Simulation summary

Y2AgGa3 in P3m1, no. 156 | r²SCAN | reflectance at 450 nm 52 % | reflectance at 550 nm 59 % | reflectance at 633 nm 60 % | reflectance at 650 nm 59 %
ScPd2Au2 in C2/m | r²SCAN | reflectance at 450 nm 47 % | reflectance at 550 nm 52 % | reflectance at 633 nm 48 % | reflectance at 650 nm 47 %
Sc2Ir5InB2 in P4/mbm, no. 127 | r²SCAN | reflectance at 450 nm 47 % | reflectance at 550 nm 53 % | reflectance at 633 nm 51 % | reflectance at 650 nm 51 %
SrYbZn2O2S2 in P3m1 | r²SCAN | reflectance at 450 nm 15 % | reflectance at 550 nm 13 % | reflectance at 633 nm 17 % | reflectance at 650 nm 17 %
Ag5TeO5 in C2/m, no. 12 | r²SCAN | reflectance at 450 nm 17 % | reflectance at 550 nm 18 % | reflectance at 633 nm 21 % | reflectance at 650 nm 22 %
Ta6WRu5 in Immm, no. 71 | r²SCAN | reflectance at 450 nm 58 % | reflectance at 550 nm 55 % | reflectance at 633 nm 53 % | reflectance at 650 nm 53 %
EuAg4In8 in I4/mmm, no. 139 | r²SCAN | reflectance at 450 nm 75 % | reflectance at 550 nm 75 % | reflectance at 633 nm 76 % | reflectance at 650 nm 77 %
Fe2Al in Cmcm, no. 63 | r²SCAN | reflectance at 450 nm 47 % | reflectance at 550 nm 50 % | reflectance at 633 nm 53 % | reflectance at 650 nm 55 %